First-principles data

Task: estimate the DFT-PBEsol result for Ni2AuBi [Fm-3m].
Answer: unit-cell volume 247.4 Å³ and number of formula units Z 4

Task: estimate the DFT-HSE06 result for TiRhPtAl [I-4m2, no. 119].
Answer: unit cell volume (Z = 2) 114.6 Å³

Task: estimate the DFT-PBE result for InGa3N2As2 [Pm, no. 6].
Answer: cell volume 147.8 Å³ and number of formula units Z 1

Task: estimate the r²SCAN+rVV10 result for Li2ZrBr6 [P-31m, no. 162].
Answer: cell volume V (Z = 1) 239.3 Å³

Q: What does PET-MAD-S 1.6 (machine-learned potential) give for HgInPTe [R3m, no. 160]?
A: The unit cell volume (hexagonal axes, Z = 3) is 359.0 Å³.

Task: estimate the DFT-PBEsol result for AuCuPS4 [I-4].
Answer: unit-cell volume (14 atoms) 289.7 Å³

Q: What does DFT-PBEsol give for PdIn4 [P4/nbm]?
A: The unit cell volume (Z = 2) is 228.7 Å³.

Task: estimate the MACE-MPA-0+D3(BJ) (machine-learned potential) result for K5Sr2P3 [I4/mmm].
Answer: cell volume 624.3 Å³ and number of atoms in the cell 20

Task: estimate the vdW-DF-cx result for MgIn3 [Pm-3m].
Answer: cell volume 98.74 Å³ and number of formula units Z 1

Q: What does r²SCAN+rVV10 give for BaSrNCl [R-3m]?
A: The unit cell volume (hexagonal axes) is 596.4 Å³ and the number of atoms in the cell is 24.

Q: What does r²SCAN+U give for Be2AuCrO4 [R-3m, no. 166]?
A: The volume of the unit cell (hexagonal axes) is 224.2 Å³ and the number of formula units Z is 3.

Task: estimate the DFT-PBEsol result for Au2ZnSnSe4 [C2, no. 5].
Answer: unit-cell volume (16 atoms) 407.2 Å³ and volume per atom 25.45 Å³